PBEsol+DMFT gives CrAsS₄ [C2/m] (relaxed from C2) a largest persistent d-electron local moment in the paramagnet of 3.072 Bohr magnetons and a largest equal-time local magnetic moment of any d shell of 3.290 Bohr magnetons. PBEsol+DMFT predicts that the (11-20) surface of Ti3Cu4Al2 [P-3m1] (4.2 Å film) has a largest persistent d-electron local moment in the paramagnet of 0.651 Bohr magnetons, a largest equal-time local magnetic moment of any d shell of 1.777 Bohr magnetons and a quasiparticle mass enhancement of 1.408. PBEsol+DMFT predicts that NbHfO₄ [I4̄m2] has a largest persistent d-electron local moment in the paramagnet of 0.618 Bohr magnetons, a largest equal-time local magnetic moment of any d shell of 1.486 Bohr magnetons and a quasiparticle mass enhancement of 1.819. PBEsol+DMFT gives ZnIrTiMg [F4̄3m] a largest persistent d-electron local moment in the paramagnet of 0.195 Bohr magnetons, a largest equal-time local magnetic moment of any d shell of 1.656 Bohr magnetons and a quasiparticle mass enhancement of 1.136. PBEsol+DMFT predicts that epsilon-Co₃N (-2.25% (112̄0) biaxial strain) has a largest persistent d-electron local moment in the paramagnet of 0.473 Bohr magnetons, a largest equal-time local magnetic moment of any d shell of 1.541 Bohr magnetons and a quasiparticle mass enhancement of 1.964. PBEsol+DMFT predicts that CoFe₂Ge [P4/mmm] has a largest persistent d-electron local moment in the paramagnet of 1.700 Bohr magnetons and a largest equal-time local magnetic moment of any d shell of 2.261 Bohr magnetons. PBEsol+DMFT predicts that AgNiCo₈ [P3m1] (+1% (112̄0) biaxial strain) has a largest persistent d-electron local moment in the paramagnet of 0.915 Bohr magnetons, a largest equal-time local magnetic moment of any d shell of 1.651 Bohr magnetons and a quasiparticle mass enhancement of 2.268. PBEsol+DMFT gives Pd5Ni4 [Immm] (-2% uniaxial strain along [100]) a largest persistent d-electron local moment in the paramagnet of 0.699 Bohr magnetons, a largest equal-time local magnetic moment of any d shell of 1.057 Bohr magnetons and a quasiparticle mass enhancement of 2.592. PBEsol+DMFT gives Ag₃Pt₆Ru [P3m1] a largest persistent d-electron local moment in the paramagnet of 0.316 Bohr magnetons, a largest equal-time local magnetic moment of any d shell of 1.645 Bohr magnetons and a quasiparticle mass enhancement of 1.064. PBEsol+DMFT predicts that Au₂RuAg [I4̄m2] has a largest persistent d-electron local moment in the paramagnet of 1.150 Bohr magnetons, a largest equal-time local magnetic moment of any d shell of 1.835 Bohr magnetons and a quasiparticle mass enhancement of 2.124. PBEsol+DMFT gives NiAgRb₂F₆ [Fm3̄m] a largest persistent d-electron local moment in the paramagnet of 1.775 Bohr magnetons and a largest equal-time local magnetic moment of any d shell of 1.870 Bohr magnetons. PBEsol+DMFT gives RuSi [Immm] a largest persistent d-electron local moment in the paramagnet of 0.093 Bohr magnetons, a largest equal-time local magnetic moment of any d shell of 1.433 Bohr magnetons and a quasiparticle mass enhancement of 1.165. PBEsol+DMFT predicts that CoPt₂TiGe₂ [P6̄m2] (at 6 GPa) has a largest persistent d-electron local moment in the paramagnet of 0.381 Bohr magnetons, a largest equal-time local magnetic moment of any d shell of 1.657 Bohr magnetons and a quasiparticle mass enhancement of 1.356. PBEsol+DMFT gives MoTi₂Te₆ [C2/m] a largest persistent d-electron local moment in the paramagnet of 0.833 Bohr magnetons, a largest equal-time local magnetic moment of any d shell of 1.998 Bohr magnetons and a quasiparticle mass enhancement of 1.462. PBEsol+DMFT predicts that B2 CoSi (-4.5% (001) biaxial strain) has a largest persistent d-electron local moment in the paramagnet of 0.228 Bohr magnetons, a largest equal-time local magnetic moment of any d shell of 1.310 Bohr magnetons and a quasiparticle mass enhancement of 1.442. PBEsol+DMFT predicts that ordered Mo₀.₅W₀.₅Ir₂Si [P4/mmm] has a largest persistent d-electron local moment in the paramagnet of 0.146 Bohr magnetons, a largest equal-time local magnetic moment of any d shell of 1.737 Bohr magnetons and a quasiparticle mass enhancement of 1.050. PBEsol+DMFT predicts that NiCoSi₂ [P2₁/m] (SL with (m, n) = (2, 2)) has a largest persistent d-electron local moment in the paramagnet of 0.251 Bohr magnetons, a largest equal-time local magnetic moment of any d shell of 1.344 Bohr magnetons and a quasiparticle mass enhancement of 1.492. PBEsol+DMFT gives a substitutional Si impurity at the Ge site (Si(Ge)) (site 1 of 3) in MnCu₃La₂Ge₄ [C222] (substitution level 1/12) a largest persistent d-electron local moment in the paramagnet of 3.436 Bohr magnetons and a largest equal-time local magnetic moment of any d shell of 3.606 Bohr magnetons. PBEsol+DMFT gives Co₂TaMg [Fm3̄m] a largest persistent d-electron local moment in the paramagnet of 0.362 Bohr magnetons, a largest equal-time local magnetic moment of any d shell of 1.427 Bohr magnetons and a quasiparticle mass enhancement of 1.640. PBEsol+DMFT predicts that InNi₄Gd [F4̄3m] has a largest persistent d-electron local moment in the paramagnet of 0.090 Bohr magnetons, a largest equal-time local magnetic moment of any d shell of 1.015 Bohr magnetons and a quasiparticle mass enhancement of 1.498. PBEsol+DMFT predicts that VSn2S5Se [P3m1] has a largest persistent d-electron local moment in the paramagnet of 1.020 Bohr magnetons, a largest equal-time local magnetic moment of any d shell of 1.976 Bohr magnetons and a quasiparticle mass enhancement of 1.952. PBEsol+DMFT gives Cr substituting for Mo (site 1 of 4) in TaMo4CN4 [P3m1] (25% Cr) a largest persistent d-electron local moment in the paramagnet of 1.224 Bohr magnetons and a largest equal-time local magnetic moment of any d shell of 2.252 Bohr magnetons. PBEsol+DMFT predicts that a free-standing 2D crystal of CoSeBr [Pmmn] (2-layer-thick film) has a largest persistent d-electron local moment in the paramagnet of 0.173 Bohr magnetons, a largest equal-time local magnetic moment of any d shell of 1.361 Bohr magnetons and a quasiparticle mass enhancement of 1.527. PBEsol+DMFT gives NiRbC₂N₂Cl [I4/mmm] a largest persistent d-electron local moment in the paramagnet of 1.781 Bohr magnetons and a largest equal-time local magnetic moment of any d shell of 1.857 Bohr magnetons. PBEsol+DMFT gives ZnMnLa₂As₂Se₂ [P4̄m2] (remark: not the ground state) a largest persistent d-electron local moment in the paramagnet of 4.417 Bohr magnetons and a largest equal-time local magnetic moment of any d shell of 4.495 Bohr magnetons. PBEsol+DMFT predicts that a substitutional Cr impurity at the Hg site (Cr(Hg)) in stannite SnHgCu₂Te₄ (substitution level 1/4) has a largest persistent d-electron local moment in the paramagnet of 4.629 Bohr magnetons and a largest equal-time local magnetic moment of any d shell of 4.672 Bohr magnetons. PBEsol+DMFT gives PbCoFeCr [F4̄3m] a largest persistent d-electron local moment in the paramagnet of 3.417 Bohr magnetons and a largest equal-time local magnetic moment of any d shell of 3.689 Bohr magnetons. PBEsol+DMFT predicts that PdFe₃N [Pm3̄m] has a largest persistent d-electron local moment in the paramagnet of 2.198 Bohr magnetons and a largest equal-time local magnetic moment of any d shell of 2.580 Bohr magnetons. PBEsol+DMFT predicts that Bi₂NiCoIn₂ [R3m] has a largest persistent d-electron local moment in the paramagnet of 0.228 Bohr magnetons, a largest equal-time local magnetic moment of any d shell of 1.389 Bohr magnetons and a quasiparticle mass enhancement of 1.306. PBEsol+DMFT gives InAuNi₂Sb [P3m1] a largest persistent d-electron local moment in the paramagnet of 0.069 Bohr magnetons, a largest equal-time local magnetic moment of any d shell of 0.958 Bohr magnetons and a quasiparticle mass enhancement of 1.247. PBEsol+DMFT gives CuNa₂NiO₄ [P2/m] a largest persistent d-electron local moment in the paramagnet of 1.753 Bohr magnetons and a largest equal-time local magnetic moment of any d shell of 1.815 Bohr magnetons. PBEsol+DMFT predicts that MoCsSeO₆ [P312] has a largest persistent d-electron local moment in the paramagnet of 0.218 Bohr magnetons, a largest equal-time local magnetic moment of any d shell of 1.584 Bohr magnetons and a quasiparticle mass enhancement of 1.245.